First-principles data

At the DFT-PBE level, ordered W₀.₅Mo₀.₅Si₂ (space group Cmmm, orthorhombic) shows a unit cell volume (12 atoms) of 163.6 Å³. At the r2SCAN+rVV10 level, C12H14ClN5O4 (space group P-1) shows a volume of the unit cell of 656.6 Å³ and a number of atoms in the cell of 72. At the DFT-PBEsol level, the In-Sc-Pt-Ga compound InScPt₂Ga₂ (space group P3̄m1, trigonal) shows a cell volume of 101.9 Å³, a number of atoms in the cell of 6 and a volume per atom of 16.98 Å³. At the PET-OMAD-S (machine-learned potential) level, wurtzite ZnSe (space group P6₃mc, hexagonal) shows a cell volume V (Z = 2) of 89.50 Å³ and a volume per atom of 22.37 Å³. According to MACE-MPA-0 (machine-learned potential), CaY2O4 (space group Cmcm) has a unit-cell volume of 405.6 Å³ and a number of formula units Z of 4. At the DFT-PBE level, indium gallium aluminum nitride (In₂GaAl₂N₅) (space group R3m, rhombohedral) shows a unit cell volume (hexagonal axes) of 388.7 Å³ and a number of formula units Z of 3. According to DFT-PBE, TlAlPAs (space group Pm, monoclinic) has a cell volume (Z = 2) of 205.9 Å³. According to DFT-r2SCAN, tantalum indium lead carbide (Ta₄InPbC₂) (space group Amm2, orthorhombic) has a unit-cell volume (16 atoms) of 254.9 Å³. According to DFT-r2SCAN, barium strontium sulfide (Ba₂SrS₃) (space group P3̄m1, trigonal) has a volume of the unit cell of 187.4 Å³ and a number of formula units Z of 1. At the PET-MAD-S 1.6 (machine-learned potential) level, SrPbZrTiO6 (space group Pmm2) shows a conventional cell volume of 134.9 Å³ and a number of formula units Z of 1. At the DFT-r2SCAN level, KNaLa₂V₂O₈ (space group P2₁/m, monoclinic) shows a unit cell volume of 416.1 Å³ and a number of formula units Z of 2. According to DFT-PBE, MnV (space group Pm-3m) has a conventional cell volume (2 atoms) of 23.67 Å³.